Simulation summary

Rb3HS (No. 2) was studied in r2SCAN+rVV10, where its nearest neighbours (Rb–H) equals 2.78 Å and its nearest neighbours (Rb–S) equals 3.19 Å. Cu2BeSnTe4 (I-4) was studied in HSE, where its calculated band gap equals 0.76 eV. Ti2Pd3Ag intermetallic (No. 123) was studied in r²SCAN, where its wavelength (dip in reflectance) equals 470 nm and its reflectance (dip in reflectance) equals 40 %. Within r²SCAN, NiRh4Si2 (nickel rhodium silicide) (No. 166) is found to have a density of 9.36 g/cm³, an energy above competing phases of 13 meV/atom, a cohesive energy of 5.72 eV/atom and a states at Fermi level of 0.50 per eV per atom.